compound & space group & system & functional & remark & substitution energy [eV] \\
\hline
As2Se3 & C2/m & niobium incorporated on the arsenic sublattice (Nb_As) (3-fold site), 1 in 12 & r²SCAN+rVV10 & doubtful & -0.75 \\
AlPd5Hf & P4/mmm & gold incorporated on the palladium sublattice (Au_Pd) (12-fold site), 1 in 20 & DFT (PBEsol) & - & 0.27 \\